Formula & Space group & Method & Remark & Result \\
\hline
Co1 Cr2 & Fd$\bar{3}$m & r2SCAN & doubtful: a missing or small moment may come from starting with too little spin, or none & conventional cell volume 267.0 Å³; number of formula units Z 8 \\
Co1 Pt1 Rh2 & P4/mmm & r2SCAN & - & conventional cell volume (Z = 1) 54.68 Å³; volume per atom 13.67 Å³ \\
As3 Sb1 & Fdd2 & r²SCAN+D3(BJ) & - & conventional cell volume 754.0 Å³; number of formula units Z 8 \\
Ba3(ClO4)2Cl4 & Imm2 & r2SCAN & - & conventional cell volume (Z = 2) 686.5 Å³; volume per atom 20.19 Å³ \\
Ta2NbVC4 & Pmmn & r2SCAN & - & conventional cell volume 170.4 Å³; number of formula units Z 2 \\
Ge1 Si2 W2 Zr1 & Amm2 & r2SCAN & - & conventional cell volume (Z = 2) 187.4 Å³ \\
wolframite-type manganese(II) molybdate & - & HSEsol & - & conventional cell volume 133.1 Å³; number of atoms in the cell 12 \\
In2 O6 Pb1 Zn1 & R3 & r2SCAN & - & conventional cell volume (hexagonal axes, 30 atoms) 377.1 Å³ \\
Ge3 Ti3 V2 & P6$_3$/mcm & r2SCAN & - & conventional cell volume 242.2 Å³; number of atoms in the cell 16; volume per atom 15.14 Å³ \\
SrPt2SiAl & I-4m2 & r2SCAN & - & conventional cell volume (Z = 2) 193.3 Å³; volume per atom 19.33 Å³ \\
As1 Ca2 Cs2 Sb1 & P4mm & r2SCAN & - & conventional cell volume 243.3 Å³; number of formula units Z 1; volume per atom 40.54 Å³ \\
Be1 H1 Mg1 Sb1 & P3m1 & PET-OMAD-S (machine-learned potential) & - & conventional cell volume (4 atoms) 59.81 Å³ \\
O1 Ta1 Te1 & Cmmm & r2SCAN & - & conventional cell volume (12 atoms) 222.3 Å³; volume per atom 18.53 Å³ \\
La3 Si2 & P4/mbm & PBE & - & conventional cell volume (Z = 2) 279.6 Å³ \\
Cu1 O9 Sr3 Te2 & P$\bar{3}$m1 & r2SCAN & - & conventional cell volume (Z = 1) 200.7 Å³ \\
Al1 B2 P3 & P3m1 & HSE06 & - & conventional cell volume 85.92 Å³; number of formula units Z 1 \\